{"formula": "monoclinic GaCsTe2", "sg": "#15", "xc": "r²SCANh", "cell volume per atom [Å3/atom]": 42.0}
{"formula": "orthorhombic PtRu3Ti4", "sg": "#47", "xc": "r²SCAN", "color coordinate L*": 78, "CIELAB a* (+ red, − green)": 1, "CIELAB b*": -4, "CIELAB chroma": 4}
{"formula": "film of TiAl3(112) on CuAu3(111)", "xc": "r²SCAN+rVV10", "ideal work of separation (W_sep) [J/m2]": 3.06, "closest atomic contact across the interface [Å]": 2.60, "work function of TiAl3 minus that of CuAu3 [eV]": -0.857}
{"formula": "a-(HfO2)0.695(Al2O3)0.22(ZrO2)0.085", "xc": "r²SCAN+rVV10", "remark": "a learned potential made the glass", "mass density [g/cm³]": 7.283, "Young's modulus [GPa]": 149.774, "mean cationic coordination number ⟨CN⟩": 5.810, "average bond length [Å]": 2.025, "energy of formation [eV/atom]": -3.549}
{"formula": "rhombohedral Ir2Se3 (iridium(III) selenide)", "sg": "#167", "xc": "r²SCAN", "single-crystal elastic constant C11 [GPa]": 255, "single-crystal elastic constant C12 [GPa]": 110, "single-crystal elastic constant C13 [GPa]": 112, "single-crystal elastic constant C33 [GPa]": 186, "single-crystal elastic constant C44 [GPa]": 108, "single-crystal elastic constant C14 [GPa]": -14.1}
{"formula": "orthorhombic RuCo5", "sg": "#38", "xc": "r²SCAN", "3d-projected electron count per Co site in the occupied bands": 7.7, "centre of gravity of the occupied Co 3d states with respect to the Fermi energy [eV]": -2.65, "4d-projected electron count per Ru site in the occupied bands": 7.4, "centre of gravity of the occupied Ru 4d states with respect to the Fermi energy [eV]": -3.16}
{"formula": "orthorhombic C4H10N2O4", "sg": "#19", "case": "-1% biaxial strain in the (001) plane", "xc": "r²SCAN+D3(BJ)-ATM", "hole effective mass (harmonic mean over directions) [m_0]": 4.189, "strain energy per atom [meV/atom]": 0.214, "mean in-plane normal stress in the tension-positive convention [GPa]": -0.437}
{"formula": "double perovskite NbLuBa2O6", "xc": "r²SCAN", "zz component of the Ba electric-field-gradient tensor in its principal axis system [×10²¹ V/m²]": 0.00, "zz component of the Lu electric-field-gradient tensor in its principal axis system [×10²¹ V/m²]": 0.00, "zz component of the Nb electric-field-gradient tensor in its principal axis system [×10²¹ V/m²]": 0.00, "zz component of the O electric-field-gradient tensor in its principal axis system [×10²¹ V/m²]": -0.57, "(Vxx − Vyy)/Vzz at the O site": 0.00, "size of the O NMR quadrupolar coupling CQ [MHz]": 0.352}